{"formula": "CaF2", "sg": "P-62m, hexagonal", "xc": "an optimally tuned hybrid (PBE-based)", "calculated excess of the least direct gap over the band gap, by the optimally tuned hybrid [eV]": 0.00, "tuned share of exact exchange at short range [%]": 43.9, "spread of the Wannier function that it's tuned on [Å²]": 0.63}
{"formula": "PbYBiZrO6", "sg": "Pc, monoclinic", "xc": "an optimally tuned hybrid (PBE-based, with a spin-orbit correction)", "calculated excess of the least direct gap over the band gap, by the optimally tuned hybrid [eV]": 0.08}
{"formula": "InGaSe3", "sg": "P61", "xc": "an optimally tuned hybrid (PBE-based, with a spin-orbit correction)", "calculated excess of the least direct gap over the band gap, by the optimally tuned hybrid [eV]": 0.00}